alpha-tetraphosphorus tetrasulfide by r2SCAN+rVV10 → nearest-neighbour bond length d(P–S) 2.11 Å
Ba₃Pt₂ZrO₉ (space group P6₃/mmc) by r2SCAN → clamped-ion dielectric permittivity ε(∞) 5.16, ionic dielectric constant 15.3, optical refractive index 2.27, birefringence 0.187, sub-bandgap reflectance 0.151, electronic dipole polarizability 29.8 Å³ per formula unit
Sc4Co3Ir (space group Pmmm) by r2SCAN → 3d-projected electron count per Sc site in the occupied bands 2.0, mean energy of the filled scandium 3d states measured from the Fermi level -2.03 eV, 3d-projected electron count per Co site in the occupied bands 7.9, mean energy of the filled cobalt 3d states measured from the Fermi level -1.81 eV, 5d-projected electron count per Ir site in the occupied bands 8.1, mean energy of the filled iridium 5d states measured from the Fermi level -2.97 eV
RbBrF₂ (space group P6₃/mmc), shear strain of +0.75% between the [0001] and [11̄00] directions by HSE06+BSE → lowest direct exciton binding energy 3.673 eV, lowest bright exciton energy 3.072 eV
CsCuSb₂Cl₈ (space group P1̄) by r2SCAN+rVV10 → enthalpy of formation -1.22 eV per atom
MoNF₃ (space group P1̄) by r2SCAN+rVV10 → C44 20.1 GPa, C55 15.2 GPa, C66 10.3 GPa, C14 -0.7 GPa, C15 -11.2 GPa, C16 0.5 GPa
BaSr₂As₂ (space group P3̄m1) by r2SCAN with spin–orbit coupling → intrinsic σ/τ at 900 K 0.00052 ×10¹⁸ per Ω m s
LiSe (space group Cmce) by PBEsol (remark: doubtful: it relaxed to a cell whose proportions differ from the given one's by over 8%) → hole effective mass mh* harmonically averaged over directions 0.830 m_0
amorphous Fe66P22B12 by r2SCAN (remark: a learned potential made the glass; this method failed its lab check) → phononic thermal conductivity kph at 300 K 0.77 W/(m·K)
Ag₅Cu (112̄0) surface (space group P3̄m1), d_slab = 8.5 Å by LDA (remark: doubtful) → work function 4.65 eV
MgIn₂Cl₄ (space group C2/m) by HSE06 (remark: doubtful: it includes the strain energy of another functional's geometry) → enthalpy of formation -1.34 eV per atom
hexagonal lanthanum(III) bromide (space group P6₃/m), n-type carriers by HSE06 with spin–orbit coupling → Seebeck coefficient at 600 K and a carrier concentration of 1e+18 cm⁻³ -613 uV/K, Seebeck coefficient at 600 K and a carrier concentration of 1e+19 cm⁻³ -416 uV/K, Seebeck coefficient at 600 K and a carrier concentration of 1e+20 cm⁻³ -228 uV/K